Simulation summary

We ran r²SCAN on antiperovskite Sr3SnO and found that its unit cell volume (Z = 1) is 136.9 Å³ and its volume per atom is 27.38 Å³.

We ran r²SCAN on tetragonal Fe3CoIr2Si2 in #115 and found that its unit cell volume is 98.40 Å³ and its number of atoms in the cell is 8.

When orthorhombic copper indium diselenide (CuInSe2) in #31 is calculated with PBE, the unit cell volume is 204.6 Å³ and the number of formula units Z is 2.

We ran r²SCAN on L12 zirconium trialuminide in #221 and found that its unit cell volume is 68.03 Å³, its number of formula units Z is 1 and its volume per atom is 17.01 Å³.

We ran PBE+D3(BJ) on In4Se3S in P3m1 and found that its unit cell volume is 227.5 Å³, its number of formula units Z is 1 and its volume per atom is 28.43 Å³.

We ran PET-OMat-S (machine-learned potential) on tetragonal HfTe in #109 and found that its unit cell volume (8 atoms) is 189.0 Å³.

When orthorhombic In2ScN3 in #36 is calculated with PBE, the unit cell volume (Z = 4) is 373.7 Å³ and the volume per atom is 15.57 Å³.

When tetragonal HfMoGa6 in #123 is calculated with r²SCAN, the unit cell volume is 126.3 Å³, the number of atoms in the cell is 8 and the volume per atom is 15.79 Å³.

When tetragonal In3GaN4 in #115 is calculated with PBEsol, the unit cell volume is 115.0 Å³, the number of formula units Z is 1 and the volume per atom is 14.38 Å³.

We ran r2SCAN+rVV10 on CuZn2AlTe4 in I-42m and found that its unit cell volume (16 atoms) is 441.0 Å³ and its volume per atom is 27.56 Å³.

We ran r²SCAN on orthorhombic MgScPt in #62 and found that its unit cell volume (12 atoms) is 227.4 Å³ and its volume per atom is 18.95 Å³.

When orthorhombic Cs3VTe4 in #62 is calculated with r2SCAN+rVV10, the unit cell volume (32 atoms) is 1407 Å³.

We ran r²SCAN on Cs3CrF6 in Fm-3m and found that its unit cell volume (40 atoms) is 834.1 Å³.

When BaZnCuSi in R3m is calculated with r²SCAN, the unit cell volume (hexagonal axes, Z = 3) is 267.0 Å³.

We ran SCAN on trigonal Cs2MgTiBr6 in #164 and found that its unit cell volume is 325.0 Å³, its number of atoms in the cell is 10 and its volume per atom is 32.50 Å³.

We ran PBE on tetragonal niobium phosphide (NbP) in #109 and found that its unit cell volume (8 atoms) is 127.8 Å³.

We ran CAM-B3LYP on orthorhombic Rb2AuCl in #63 and found that its unit cell volume is 615.8 Å³, its number of atoms in the cell is 16 and its volume per atom is 38.49 Å³.

We ran r²SCAN on tetragonal CsBa2Al2F11 in #139 and found that its unit cell volume is 521.0 Å³, its number of formula units Z is 2 and its volume per atom is 16.28 Å³.

When monoclinic ordered Cd0.5Zn0.5O in #8 is calculated with WC, the unit cell volume is 328.4 Å³ and the number of atoms in the cell is 24.

When Lu2CrAlO6 in P4/mmm is calculated with PBEsol (remark: not the ground state), the unit cell volume is 101.7 Å³ and the number of atoms in the cell is 10.

When rhombohedral AlIn3O6 in #146 is calculated with MACE-MPA-0 (machine-learned potential), the unit cell volume (hexagonal axes) is 357.0 Å³ and the number of formula units Z is 3.

We ran PBE on body-centered cubic elemental silver and found that its unit cell volume is 35.88 Å³ and its number of atoms in the cell is 2.

When monoclinic CsBiMgTe3 in #11 is calculated with r2SCAN+rVV10, the unit cell volume (12 atoms) is 478.6 Å³.

We ran r²SCAN on tetragonal MgLaY in #107 and found that its unit cell volume is 753.7 Å³ and its number of atoms in the cell is 24.

When tetragonal ordered Ge0.5Si0.5S2 in #82 is calculated with PBE+D3, the unit cell volume (12 atoms) is 276.2 Å³.

We ran PET-OMAD-S (machine-learned potential) on orthorhombic NaLiH4N2 in #43 and found that its unit cell volume (64 atoms) is 584.7 Å³.

We ran r²SCAN on cubic Rh2NiGe in #225 and found that its unit cell volume is 207.2 Å³ and its number of formula units Z is 4.

When orthorhombic Zn2(NH2)F3 in #38 is calculated with r²SCAN, the unit cell volume (16 atoms) is 173.1 Å³.

When monoclinic cadmium pyroarsenate (Cd2As2O7) in #15 is calculated with r2SCAN+rVV10, the unit cell volume is 597.0 Å³ and the number of formula units Z is 4.

We ran rev-vdW-DF2 on rhombohedral Ge2Bi2Te5 in #160 and found that its unit cell volume (hexagonal axes) is 896.7 Å³ and its number of formula units Z is 3.

When rhombohedral Ag3Sn in #166 is calculated with PBEsol, the unit cell volume (hexagonal axes, 12 atoms) is 217.9 Å³ and the volume per atom is 18.16 Å³.

We ran r²SCAN on tetragonal Na5Y4Si4O16F in #82 and found that its unit cell volume (60 atoms) is 721.2 Å³ and its volume per atom is 12.02 Å³.